{"compound": "CaCuP₂O₇", "space_group": "P2₁/c, No. 14", "method": "r2SCAN and HSE06", "high-frequency dielectric constant": 2.83, "vibrational part of the static dielectric constant": 4.82, "index of refraction": 1.68, "double refraction": 0.059, "reflectance R (hν < Eg)": 0.065, "electronic dipole polarizability [Å³ per formula unit]": 11.7}
{"compound": "Na₂Mg₂RuH₈", "space_group": "Pbam, No. 55", "method": "r²SCAN", "⟨q_Bader⟩(Na) [e]": 0.85, "⟨q_Bader⟩(Mg) [e]": 1.67, "⟨q_Bader⟩(Ru) [e]": -0.19, "⟨q_Bader⟩(H) [e]": -0.61}
{"compound": "HgGa₂S₂Se₂", "space_group": "C2, No. 5", "method": "r²SCAN", "cell volume per atom [Å³ per atom]": 24}
{"compound": "SrPtSn₂Si", "space_group": "I4mm, No. 107", "method": "PET-OMat-S (machine-learned potential)", "lowest zone-center optical phonon frequency (negative if imaginary) [1/cm]": 74.53}
{"compound": "Sm₂Mn₁₂P₇", "space_group": "P6̄, No. 174", "method": "r²SCAN", "bulk modulus [GPa]": 89}
{"compound": "perovskite YRuO₃", "method": "r²SCAN", "Y rms displacement from equilibrium along a, ⟨u_a²⟩^(1/2), at 298 K [Å]": 0.059, "u_rms(Y) along b at 298 K [Å]": 0.074, "rms displacement of Y along c at 298 K [Å]": 0.070, "Ru rms displacement from equilibrium along a, ⟨u_a²⟩^(1/2), at 298 K [Å]": 0.053, "u_rms(Ru) along b at 298 K [Å]": 0.055, "rms displacement of Ru along c at 298 K [Å]": 0.058}
{"compound": "γ-barium metaphosphate", "method": "r²SCAN", "per-axis rms displacement of Ba atoms from equilibrium at 0 K [Å]": 0.039, "per-axis rms displacement of P atoms from equilibrium at 0 K [Å]": 0.043, "per-axis rms displacement of O atoms from equilibrium at 0 K [Å]": 0.062}
{"compound": "CsTaP₂O₈", "space_group": "C2/m, No. 12", "system": "neutral cesium-site vacancy, 48-atom simulation cell", "method": "DD-RSH-CAM", "remark": "doubtful", "total spin magnetic moment of the cell [μ_B]": 1}
{"compound": "SrP5", "space_group": "Pnma", "method": "HSE", "computed Eg [eV]": 0.0}
{"compound": "Tl₂BaCr₂O₈", "space_group": "R3̄m, No. 166", "method": "r²SCAN", "energy above hull (E_hull) [meV atom⁻¹]": 0.0, "E_coh per atom [eV/atom]": 4.79, "theoretical density [g/cm^3]": 6.08, "formation energy E_f calculated with spin–orbit coupling (SOC) [eV/atom]": -1.999}
{"compound": "C6H10O3N2·H2O", "space_group": "P1", "method": "r2SCAN + spin-orbit coupling", "valence-band spin-splitting energy [meV]": 0.00, "conduction-band spin splitting [meV]": 0.00}
{"compound": "MnVSbO₆", "space_group": "Pbcn, No. 60", "method": "r2SCAN+U", "size of the spin moment per manganese atom with spin-orbit interaction included [μ_B]": 4.14, "size of the spin moment per vanadium atom with spin-orbit interaction included [μ_B]": 0.21, "total spin mag. moment incl. SO coupling [μB per formula unit]": 5.00}